DFT results

PBEsol+DMFT run on intermetallic Ru3Zn (space group P4/mmm, #123) finished: Sommerfeld parameter γ = 13.988 mJ/(mol K²)